DFT results

| Crystal | Space group | Method | Result |
|---|---|---|---|
| Ta2CoRhSn2 | Pm, monoclinic | r²SCAN + spin-orbit coupling | valence-band spin splitting 0.00 meV; α (VB spin splitting) 0.08 eV Å; energy separation of the spin-split conduction bands 0.00 meV; coefficient α of the linear-in-k spin splitting in the conduction band 0.07 eV Å |
| SrHfTeO6 | P-31c, trigonal | r2SCAN | heat of formation -2.56 eV/atom |
| CsTe2F9 | P-1 | r²SCAN+rVV10 | energy above the convex hull 0.0 meV/atom; atomisation energy per atom 3.63 eV/atom; density 4.52 g/cm3; formation energy with SOC -2.470 eV/atom |
| TiNbC | R-3m, rhombohedral | rev-vdW-DF2 | calculated electronic band gap 0.00 eV |